| Compound | Symmetry | Theory | Unit cell volume [Å³] | Number of formula units Z |
|---|---|---|---|---|
| W2HfSi6 | C2/m | PET-OMat-S (machine-learned potential) | 261.5 | 2 |